{"formula": "Ag2ScZr2S6", "sg": "P-31m", "xc": "r2SCAN meta-GGA", "unscreened plasma energy of free electrons [eV]": 2.39, "least unscreened plasma energy over polarisations [eV]": 1.70, "lowest plasmon [eV]": 0.98, "width of clear window above plasmon [eV]": 0.82, "sunlight absorbed by an opaque piece [%]": 71, "daylight through a 10 nm film [%]": 49}
{"formula": "C12H24HgI2O6", "sg": "C2/m", "xc": "r²SCAN+rVV10", "electron effective mass [m_e]": 1.10}
{"formula": "ZrGeO4", "sg": "I41/a", "xc": "optB88-vdW", "theoretical widest gap near the Fermi level [eV]": 4.035, "theoretical gap between filled and empty levels [eV]": 4.035}
{"formula": "beta-PtO₂", "sg": "Pnnm", "case": "temperature: 600, doping: 21", "xc": "r²SCAN's bands with HSE06's correction to the gap (with spin-orbit coupling)", "theoretical band gap with spin-orbit coupling, negative for an overlap [eV]": 2.02}
{"formula": "Mo9Se11", "sg": "P63/m", "xc": "r2SCAN meta-GGA", "shear modulus [GPa]": 16, "Young's modulus [GPa]": 43}
{"formula": "CuPt-ordered InGaP2", "sg": "R3m", "case": "+3% biaxial strain in the (10-10) plane", "xc": "HSE06 hybrid DFT", "theoretical band gap [eV]": 1.09, "measured": "unstrained InGaP2 (R3m): band gap 1.8 eV (spontaneously ordered sample, approximate value)"}
{"formula": "Ba1 Fe1 O5 Sr2 (010)", "sg": "Immm", "case": "5.8 Å thin film", "xc": "HSE06 hybrid DFT", "surface electron affinity [eV]": 4.51}
{"formula": "O4 U1 Zn1", "sg": "Cmmm", "xc": "r2SCAN meta-GGA", "mean Bader basin volume (Zn) [Å³]": 9.2, "mean Bader basin volume (U) [Å³]": 14.4, "mean Bader basin volume (O) [Å³]": 12.9}
{"formula": "CaCo2P2", "sg": "P4/nmm", "case": "(100) surface, 15.4 Å film", "xc": "HSE06 hybrid DFT", "remark": "doubtful: it includes the strain energy of another functional's geometry", "surface energy [J/m2]": 1.14}
{"formula": "YF₃(001)–V(110) interface", "xc": "r²SCAN+rVV10 with HSE06 band edges", "electron barrier [eV]": 3.53}
{"formula": "SrSn4Te5", "sg": "Immm", "case": "electrons", "xc": "r²SCAN + spin-orbit coupling", "remark": "The undoped crystal's own electrons and holes change the coefficient by 10 μV/K or more up to 10¹⁸ per cm³ at 600 K and up to 10¹⁹ at 900 K, and the second set's often at heavier doping and lower temperature too. Those values hang on the gap, and on giving electrons and holes the same relaxation time. r2SCAN usually makes a gap too narrow. HSE06 gives these bands a gap of 0.48 eV", "highest power factor over relaxation time (with a coefficient of at least 100 microvolt per K, 300 K) [×10¹⁰ W/(m K² s)]": 13, "highest power factor over relaxation time (with a coefficient of at least 100 microvolt per K, 600 K) [×10¹⁰ W/(m K² s)]": 54}
{"formula": "Gd1 Lu3 O6", "sg": "Ibca", "xc": "r2SCAN meta-GGA", "bulk modulus [GPa]": 157}
{"formula": "Cu1 Ga1 Sc1 Ti1", "sg": "P4mm", "xc": "HSE06 hybrid DFT", "volume [Å³/atom]": 16.5}
{"formula": "Hf2Zn", "sg": "I4/mcm", "xc": "r2SCAN meta-GGA", "theoretical band gap [eV]": 0.00}
{"formula": "Rh3Ir", "sg": "P4/mmm", "xc": "r2SCAN meta-GGA", "interband ε2 (0.5 eV)": 130, "interband ε2 (0.75 eV)": 70, "interband ε2 (1 eV)": 55, "interband ε2 (1.25 eV)": 50, "interband ε2 (1.5 eV)": 48, "interband ε2 (2 eV)": 34}
{"formula": "Ca2YZn3", "sg": "P4/mmm", "xc": "PET-OMAD-S (machine-learned potential)", "lowest optical phonon at the zone centre (negative if imaginary) [cm⁻¹]": 74.95}